DFT results

- rhombohedral GeSbTe3 [R-3], (10-14) surface, Te termination above Te, Sb and Ge: r2SCAN+rVV10 calculated gap at face 0.35 eV
- monoclinic SrFeP2O7 [P21/c], (001) surface, O termination above Sr: r2SCAN+U calculated gap at face 3.47 eV
- BaGeO3 [P212121], (001) surface, ending in O over Ba: r2SCAN meta-GGA calculated gap at face 4.01 eV
- trigonal MnSb2O6 [P-31m], (10-12) surface, O termination above Sb: r2SCAN+U calculated gap at face 1.04 eV
- monoclinic SnP2O6 [P21/c], (100) surface, Sn termination above O: r2SCAN+rVV10 calculated gap at face 4.74 eV
- monoclinic SrSn(PO4)2 [C2/c], (311) surface, half a layer of O termination above half a layer of O and O: r2SCAN meta-GGA calculated gap at face 3.64 eV